Computed values

crystal & symmetry & functional & result \\
\hline
tetravanadium heptoxide (V4O7) & P-1, triclinic & r²SCAN+U & C45 1.7 GPa; C46 5.0 GPa; C56 -10.1 GPa \\
Sc2Ni3Si & P6_3/mmc, hexagonal & r2SCAN & C11 293 GPa; C12 78.5 GPa; C13 89.4 GPa; C33 302 GPa; C44 60.0 GPa \\
MgHgS2 & R3m, rhombohedral & r2SCAN & C11 88.7 GPa; C12 48.0 GPa; C13 40.9 GPa; C33 91.5 GPa; C44 14.9 GPa; C14 -7.8 GPa \\
Sr6CaMg2 & C2/m, monoclinic & r2SCAN & C44 7.8 GPa; C55 8.2 GPa; C66 12.1 GPa; C15 -5.6 GPa; C25 1.9 GPa; C35 3.8 GPa \\